Calculated properties

Q: What does r2SCAN give for the 193Ir Mössbauer spectrum of TaVRhIr in I-4m2?
A: The Ir IS vs. Ir metal is 1.35 mm/s.

Q: What does r2SCAN give for the 193Ir Mössbauer spectrum of FeGeIrO6 in P-31c?
A: The Ir IS vs. Ir metal is -0.08 mm/s.

Task: estimate the r2SCAN result for the 193Ir Mössbauer spectrum of Ba3Tb2IrO9 in P-3m1.
Answer: Ir IS vs. Ir metal 0.98 mm/s

Task: estimate the r2SCAN result for the 193Ir Mössbauer spectrum of CaIr2Al9 in P6/mmm.
Answer: Ir IS vs. Ir metal 1.06 mm/s

Q: What does r2SCAN give for the 193Ir Mössbauer spectrum of ZrIr4Ga3 in P4/mmm?
A: The Ir IS vs. Ir metal is -0.47 mm/s.

Q: What does r2SCAN give for the 193Ir Mössbauer spectrum of Co2NiIr in I-4m2?
A: The Ir IS vs. Ir metal is 0.79 mm/s.

Task: estimate the r2SCAN result for the 193Ir Mössbauer spectrum of Mg6IrAg2 in P-3m1.
Answer: Ir IS vs. Ir metal 0.26 mm/s

Task: estimate the r2SCAN+rVV10 result for the 193Ir Mössbauer spectrum of Ba6RhIr in C2/m.
Answer: Ir IS vs. Ir metal 3.07 mm/s

Task: estimate the r2SCAN result for the 193Ir Mössbauer spectrum of La4IrSn in C2/c.
Answer: Ir IS vs. Ir metal 3.09 mm/s